At the r²SCAN+rVV10 level, rhombohedral bismuth iodide shows a volume of the unit cell (hexagonal axes, 24 atoms) of 1030 Å³. At the GGA-PBEsol level, Sc4MgZnO8 (F-43m, No. 216) shows a volume of the unit cell (56 atoms) of 663.3 Å³ and a volume per atom of 11.84 Å³. According to r²SCAN, Ti2Nb2C3 (I4/mmm, No. 139) has a volume of the unit cell of 171.0 Å³ and a number of formula units Z of 2. At the GGA-PBEsol level, Ru2Fe4CoNi5 (I4mm, No. 107) shows a volume of the unit cell of 269.1 Å³ and a number of formula units Z of 2. At the Stillinger-Weber (force field) level, Zn4SeSTe2 (P-42m, No. 111) shows a volume of the unit cell (8 atoms) of 199.4 Å³. According to r²SCAN+D3(BJ), Hf4SeS3Te4 (Cm, No. 8) has a volume of the unit cell of 648.9 Å³ and a number of formula units Z of 2. At the PET-OMAD-S (machine-learned potential) level, anti-CdI2-type ditantalum carbide shows a volume of the unit cell of 40.76 Å³ and a number of formula units Z of 1. At the PET-MAD-S 1.6 (machine-learned potential) level, ZnCd3As4P4 (P1, No. 1) shows a volume of the unit cell of 276.3 Å³ and a number of formula units Z of 1. According to HSE, MgYAu2Hg2 (P-3m1, No. 164) has a volume of the unit cell of 128.8 Å³ and a number of formula units Z of 1. According to r²SCAN, CeCo3P2 (Pmm2, No. 25) has a volume of the unit cell of 248.6 Å³ and a number of formula units Z of 3. At the GGA-PBEsol level, MgSiSb2 (Pna21, No. 33) shows a volume of the unit cell of 481.3 Å³, a number of formula units Z of 4 and a volume per atom of 30.08 Å³. According to r²SCAN, BaRh6Sb4 (I4mm, No. 107) has a volume of the unit cell (22 atoms) of 450.3 Å³. According to r²SCAN, Au4Sb (Imma, No. 74) has a volume of the unit cell (20 atoms) of 388.0 Å³ and a volume per atom of 19.40 Å³. According to rigid-ion Morse (force field), strontium zincate (R-3m, No. 166) (remark: doubtful: it relaxed to a cell whose proportions differ from the given one's by over 8%) has a volume of the unit cell (hexagonal axes) of 235.9 Å³, a number of atoms in the cell of 12 and a volume per atom of 19.66 Å³. At the GGA-PBEsol level, Ga3NPAs (P3m1) shows a volume of the unit cell of 107.4 Å³ and a number of atoms in the cell of 6. According to rev-vdW-DF2, Cs2Se (Cmce) has a volume of the unit cell of 1144 Å³, a number of formula units Z of 8 and a volume per atom of 47.66 Å³. At the r²SCAN level, In2Ga2P3Sb (Cmm2, No. 35) shows a volume of the unit cell of 399.7 Å³ and a number of formula units Z of 2. According to HSE, Ta2Ti4C3N3 (P3m1, No. 156) has a volume of the unit cell of 120.8 Å³ and a number of atoms in the cell of 12. At the r²SCAN+rVV10 level, BaMo3Te3 (P63/m, No. 176) shows a volume of the unit cell (14 atoms) of 363.2 Å³. According to PET-OMat-S (machine-learned potential), inverse Heusler Fe2NiSi has a volume of the unit cell of 179.0 Å³ and a number of formula units Z of 4. At the MS-PBEl level, Ag2ZnPbTe4 (I-42m) shows a volume of the unit cell of 524.1 Å³ and a number of formula units Z of 2. According to GGA-PBEsol, YInZn2Si2N6 (P1, No. 1) has a volume of the unit cell of 144.0 Å³ and a number of atoms in the cell of 12. At the PET-MAD-S 1.6 (machine-learned potential) level, TiAs (Fm-3m) shows a volume of the unit cell of 138.8 Å³ and a number of atoms in the cell of 8. At the r²SCAN level, Li3NbS4 (P-43m, No. 215) shows a volume of the unit cell (8 atoms) of 221.8 Å³. According to TM, L12 HfPt3 (Pm-3m) has a volume of the unit cell of 63.25 Å³, a number of formula units Z of 1 and a volume per atom of 15.81 Å³. According to GGA-PBE, wurtzite MgSe (P63mc) has a volume of the unit cell of 107.6 Å³ and a number of formula units Z of 2. According to HSE, kesterite-type Cu2ZnSiTe4 has a volume of the unit cell of 431.2 Å³ and a number of formula units Z of 2. According to GGA-PBE, huntite-type cerium scandium borate has a volume of the unit cell (hexagonal axes) of 679.2 Å³ and a number of formula units Z of 3. According to PET-OMat-S (machine-learned potential), Co3PtSi4 (R3, No. 146) has a volume of the unit cell (hexagonal axes) of 283.5 Å³, a number of formula units Z of 3 and a volume per atom of 11.81 Å³. According to r²SCAN, WMoO6 (P4cc, No. 103) has a volume of the unit cell of 216.9 Å³, a number of formula units Z of 2 and a volume per atom of 13.55 Å³. According to HSE, Ir7Fe2 (P-31m, No. 162) (remark: not the ground state; doubtful) has a volume of the unit cell of 125.0 Å³, a number of formula units Z of 1 and a volume per atom of 13.88 Å³. According to r²SCAN, NbPdCu (P-6m2, No. 187) has a volume of the unit cell of 44.07 Å³, a number of atoms in the cell of 3 and a volume per atom of 14.69 Å³.